Simulation summary

PdCuGa2 (space group Fm-3m) was studied in rSCAN, where its conventional cell volume (16 atoms) equals 223.0 Å³.
Within HSEsol, EuMnO3 (space group Pnma) is found to have a conventional cell volume of 227.2 Å³ and a number of formula units Z of 4.
GeSe₂ (space group I4₁/amd) was studied in vdW-DF3-opt1, where its conventional cell volume equals 257.0 Å³ and its number of formula units Z equals 4.
AgPtPdIrO₆ (space group R3) was studied in r2SCAN meta-GGA, where its conventional cell volume (hexagonal axes) equals 350.9 Å³ and its number of atoms in the cell equals 30.
Within r2SCAN meta-GGA, UMg₄ON₄ (space group I4/m) is found to have a conventional cell volume (Z = 2) of 222.8 Å³.
Within r2SCAN meta-GGA, rock-salt MgTe is found to have a conventional cell volume of 210.0 Å³, a number of formula units Z of 4 and a volume per atom of 26.25 Å³.
SnGa₁₁Ag (space group C2/m) was studied in r2SCAN meta-GGA, where its conventional cell volume (Z = 2) equals 504.9 Å³.
Fe₁₃Ge₃ (space group Pm3̄m) was studied in r2SCAN meta-GGA, where its conventional cell volume equals 191.8 Å³, its number of formula units Z equals 1 and its volume per atom equals 11.99 Å³.
LaNF (space group C2/m) was studied in r2SCAN+rVV10, where its conventional cell volume equals 180.7 Å³ and its number of formula units Z equals 4.
Within r2SCAN meta-GGA, Zr₃MgN (space group Pm3̄m) is found to have a conventional cell volume of 92.25 Å³ and a number of atoms in the cell of 5.
Within DFT (PBE), CuCo (space group P6̄m2) is found to have a conventional cell volume (2 atoms) of 22.96 Å³.
Within PET-OMAD-S (machine-learned potential), SnPbBa₂O₆ (space group P4/mmm) is found to have a conventional cell volume of 149.6 Å³ and a number of formula units Z of 1.
NbHf₃C₂Si₂ (space group P6̄m2) was studied in PET-MAD-S 1.6 (machine-learned potential), where its conventional cell volume equals 241.5 Å³ and its number of atoms in the cell equals 16.
Within r2SCAN meta-GGA, BePr₂Sb₄ (space group P4̄m2) is found to have a conventional cell volume (Z = 1) of 187.6 Å³.
ScYOSe₂ (space group P4/nmm) was studied in HSE06 hybrid DFT, where its conventional cell volume equals 206.0 Å³ and its number of formula units Z equals 2.
Within r2SCAN meta-GGA, AlBiSr₃O₆ (space group P2₁/c) is found to have a conventional cell volume of 652.5 Å³ and a number of formula units Z of 4.
ScLa₃O₆ (space group R3) was studied in DFT (PBEsol), where its conventional cell volume (hexagonal axes) equals 460.6 Å³, its number of formula units Z equals 3 and its volume per atom equals 15.35 Å³.
SnNb₂Ta (space group Ama2) was studied in r2SCAN meta-GGA, where its conventional cell volume equals 297.9 Å³ and its number of atoms in the cell equals 16.
Tl₂Eu₃ (space group P4/mbm) was studied in r2SCAN+rVV10, where its conventional cell volume equals 329.4 Å³, its number of atoms in the cell equals 10 and its volume per atom equals 32.94 Å³.
BiRhSr (space group P2₁/m) was studied in PET-OMat-S (machine-learned potential), where its conventional cell volume (Z = 2) equals 184.9 Å³.
Cu3As2O8 (space group P-1) was studied in HSEsol (remark: not the ground state), where its conventional cell volume equals 151.0 Å³, its number of atoms in the cell equals 13 and its volume per atom equals 11.62 Å³.
Tl₃SbS₃ (space group R3m) was studied in r2SCAN+rVV10, where its conventional cell volume (hexagonal axes) equals 586.1 Å³ and its number of formula units Z equals 3.
Within r2SCAN+U, CrPdSbO₆ (space group P4₂nm) is found to have a conventional cell volume of 193.1 Å³, a number of atoms in the cell of 18 and a volume per atom of 10.73 Å³.
Within r2SCANh, Lu₂BaS₄ (space group Pnma) is found to have a conventional cell volume of 689.9 Å³ and a number of atoms in the cell of 28.